Simulation summary

rev-vdW-DF2 predicts that Hf2PtS2Se4 (Cm, no. 8) has a cell volume of 413.3 Å³ and a number of atoms in the cell of 18. DFT-HSE06 predicts that TiSiP2 (Pm) has a cell volume (Z = 1) of 59.20 Å³. MACE-MPA-0 (a learned potential that was trained on PBE), at its own relaxed structure and not DFT's predicts that Sr(OH)2 (Pnma) has a cell volume (Z = 4) of 246.6 Å³. vdW-DF2 gives strontium cadmium antimonide (SrCd2Sb2) (P-3m1, no. 164) a cell volume (Z = 1) of 171.8 Å³. SevenNet-0 (machine-learned potential) predicts that barium monosilicide (BaSi) (Cmcm, no. 63) has a cell volume (8 atoms) of 254.0 Å³. DFT-r2SCAN gives lithium scandium titanium carbide (Li5Sc2Ti6C3) (R-3m, no. 166) a cell volume (hexagonal axes) of 816.5 Å³ and a number of atoms in the cell of 48. DFT-r2SCAN gives titanium monosilicide (TiSi) (Cmmm, no. 65) a cell volume of 57.47 Å³ and a number of atoms in the cell of 4. DFT-r2SCAN gives ZrBi (Cmcm) a cell volume (Z = 12) of 608.9 Å³. DFT-PBEsol predicts that intermetallic CrIr3Ru2 (Amm2, no. 38) has a cell volume (12 atoms) of 159.9 Å³. DFT-r2SCAN predicts that scandium zirconium nitride (Sc3ZrN) (P6_3/mmc, no. 194) has a cell volume (Z = 4) of 388.4 Å³ and a volume per atom of 19.42 Å³. DFT-PBEsol predicts that magnesium lead selenide (MgPbSe2) (I-42d, no. 122) has a cell volume of 509.1 Å³ and a number of formula units Z of 4. DFT-r2SCAN gives Y3Au2Al4 (C2/m) a cell volume (18 atoms) of 382.1 Å³. PET-OMat-S (machine-learned potential) gives strontium magnesium antimonide (SrMgSb) (I4/mmm, no. 139) a cell volume of 359.3 Å³, a number of formula units Z of 4 and a volume per atom of 29.94 Å³. rVV10 predicts that trirutile cobalt(II) antimonate has a cell volume (18 atoms) of 214.4 Å³. DFT-PBEsol predicts that intermetallic Ag2CuIn (P3m1, no. 156) has a cell volume (4 atoms) of 67.75 Å³. PET-MAD-S 1.6 (machine-learned potential) predicts that calcium magnesium fluoride (CaMg3F8) (Pm-3m, no. 221) has a cell volume of 129.7 Å³ and a number of atoms in the cell of 12. DFT-r2SCAN predicts that intermetallic ReIr (Pmma, no. 51) has a cell volume (4 atoms) of 57.16 Å³. DFT-r2SCAN predicts that sodium iron oxide (Na2FeO3) (P-1, no. 2) has a cell volume (12 atoms) of 129.2 Å³. DFT-r2SCAN gives intermetallic Sc5MgGa3 (P6_3/mcm, no. 193) a cell volume (Z = 2) of 360.5 Å³. PET-OMat-S (machine-learned potential) gives CrVO4-type iron orthovanadate (remark: not the ground state) a cell volume (24 atoms) of 298.8 Å³. DFT-PBEsol predicts that orthorhombic gallium sesquiselenide (Imm2, no. 44) has a cell volume of 244.2 Å³ and a number of formula units Z of 2. DFT-PBE gives nickel hafnium tantalum oxide (Ni2Hf3Ta2O13) (Pmm2, no. 25) a cell volume of 285.0 Å³ and a number of atoms in the cell of 20. WC predicts that tin magnesium sulfide (SnMgS2) (I-42d, no. 122) has a cell volume (Z = 4) of 444.7 Å³. DFT (LDA) predicts that Mg4TeSeCl4 (C2/m, no. 12) has a cell volume (Z = 2) of 439.0 Å³. PET-MAD-S 1.6 (machine-learned potential) gives Zr2V2C3Si (Imm2) a cell volume (16 atoms) of 200.3 Å³. DFT-r2SCAN gives magnesium indium phosphide (MgIn2P2) (P6_3/mmc, no. 194) a cell volume of 228.3 Å³ and a number of formula units Z of 2. DFT-r2SCAN predicts that L12 Au3Li has a cell volume (4 atoms) of 65.19 Å³. DFT-r2SCAN gives K2Mg2Si2O7 (P-31m, no. 162) a cell volume (13 atoms) of 147.3 Å³. MEAM (force field) predicts that MnFe2Co (Pmm2) has a cell volume of 92.90 Å³ and a number of formula units Z of 2. DFT-r2SCAN predicts that gallium chromium oxide (GaCrO4) (C2/m, no. 12) has a cell volume (Z = 4) of 283.4 Å³ and a volume per atom of 11.81 Å³. BEEF-vdW gives PrNi5 (P6/mmm) a cell volume (Z = 1) of 87.42 Å³. BEEF-vdW gives Ba2OSe (P4/nmm, no. 129) a cell volume of 245.0 Å³, a number of formula units Z of 2 and a volume per atom of 30.62 Å³.